DFT results

Q: What does PET-OMat-S (machine-learned potential) give for MgTaPt2 [P4/mmm, #123]?
A: The unit cell volume is 64.68 Å³, the number of atoms in the cell is 4 and the volume per atom is 16.17 Å³.

Task: estimate the HSE06+D3 result for Hf2TiS4Se2 [Cm, #8].
Answer: unit cell volume (18 atoms) 406.9 Å³ and volume per atom 22.60 Å³

Q: What does r²SCAN+D3(BJ) give for TiAs2O6Cl2 [P-3, #147]?
A: The unit cell volume is 216.2 Å³ and the number of atoms in the cell is 11.

Q: What does r²SCAN give for Y3Ni2Ru4Sn5 [Immm, #71]?
A: The unit cell volume is 545.4 Å³ and the number of atoms in the cell is 28.

Q: What does PBEsol give for SrPbCdO2ICl [Cm, #8]?
A: The unit cell volume (Z = 2) is 330.7 Å³.

Task: estimate the MACE-MPA-0 (machine-learned potential) result for V2Al [I4/mmm, #139].
Answer: unit cell volume 84.43 Å³, number of atoms in the cell 6 and volume per atom 14.07 Å³

Q: What does PBEsol give for LiYSe2 [P4/mmm, #123]?
A: The unit cell volume (4 atoms) is 89.31 Å³.

Q: What does r²SCAN+rVV10 give for LiNiN [P4/mmm, #123]?
A: The unit cell volume is 32.10 Å³ and the number of atoms in the cell is 3.

Task: estimate the PBE+U result for Eu3Au4Sn4 [I-43m, #217].
Answer: unit cell volume 632.1 Å³ and number of formula units Z 2

Q: What does r²SCAN give for Rb2LiYF6 [Fm-3m, #225]?
A: The unit cell volume is 620.0 Å³ and the number of atoms in the cell is 40.

Q: What does MACE-MPA-0 (machine-learned potential) give for Pt6CuAl [P4/mmm, #123]?
A: The unit cell volume is 119.2 Å³, the number of formula units Z is 1 and the volume per atom is 14.90 Å³.

Task: estimate the r²SCAN result for Al4SiO8 [C2/m, #12].
Answer: unit cell volume (26 atoms) 247.0 Å³

Task: estimate the r²SCAN result for GeSi5C6 [P3m1, #156].
Answer: unit cell volume (Z = 1) 127.0 Å³

Q: What does r²SCAN+rVV10 give for Pd2Te2IBr3 [Pm, #6]?
A: The unit cell volume is 219.9 Å³ and the number of formula units Z is 1.

Task: estimate the PBE result for Lu6RuTe2 [P-62m, #189].
Answer: unit cell volume (9 atoms) 227.8 Å³

Task: estimate the PET-OMat-S+D3(BJ) (machine-learned potential) result for SbB5N6 [Amm2, #38].
Answer: unit cell volume (24 atoms) 248.3 Å³ and volume per atom 10.34 Å³

Task: estimate the r²SCAN result for Cs3CdGaO4 [P2_12_12_1, #19].
Answer: unit cell volume 808.2 Å³ and number of atoms in the cell 36

Q: What does PET-OMat-S (machine-learned potential) give for Ba2VO3 [C2/m]?
A: The unit cell volume is 208.3 Å³ and the number of formula units Z is 2.

Q: What does r²SCAN give for Ca2Ni3Ru3B4 [P6/mmm, #191]?
A: The unit cell volume (12 atoms) is 145.2 Å³ and the volume per atom is 12.10 Å³.

Task: estimate the r²SCAN result for Mn4FePtNi4 [P4/m, #83].
Answer: unit cell volume (10 atoms) 127.5 Å³

Task: estimate the r²SCAN result for Na2ZnSnSe4 [I-42m].
Answer: unit cell volume 388.5 Å³ and number of formula units Z 2

Q: What does PBEsol give for CuScSi2O6 [R32, #155]?
A: The unit cell volume (hexagonal axes) is 255.7 Å³, the number of formula units Z is 3 and the volume per atom is 8.522 Å³.

Q: What does r²SCAN give for YNi4Pd [F-43m, #216]?
A: The unit cell volume (24 atoms) is 325.7 Å³.

Q: What does r²SCAN give for Tl2Pd2US4 [C2/m, #12]?
A: The unit cell volume (Z = 2) is 420.5 Å³.

Q: What does PET-OMat-S (machine-learned potential) give for MgZn3Se2TeS [Cm, #8]?
A: The unit cell volume is 400.0 Å³ and the number of formula units Z is 2.

Task: estimate the optB88-vdW result for ordered Ge0.25Sn0.75O2 [P2/m, #10].
Answer: unit cell volume 144.1 Å³, number of atoms in the cell 12 and volume per atom 12.00 Å³

Q: What does PBEsol give for YTiTa2O8 [P2, #3]?
A: The unit cell volume is 143.1 Å³ and the number of atoms in the cell is 12.

Q: What does rev-vdW-DF2 give for WSnS2Te2 [P-6m2, #187]?
A: The unit cell volume (6 atoms) is 142.6 Å³ and the volume per atom is 23.77 Å³.

Task: estimate the r²SCAN result for InAlPSb [R3m, #160].
Answer: unit cell volume (hexagonal axes) 329.7 Å³ and number of formula units Z 3

Task: estimate the rVV10 result for ZrPtS2Te2 [P3m1, #156].
Answer: unit cell volume (Z = 1) 156.2 Å³ and volume per atom 26.03 Å³

Task: estimate the HSE06 result for Ba2Au3Pb4As [P-4m2, #115].
Answer: unit cell volume (10 atoms) 290.1 Å³

Task: estimate the PBEsol result for TiTa2W2Mo4 [C2/m, #12].
Answer: unit cell volume (18 atoms) 285.1 Å³ and volume per atom 15.84 Å³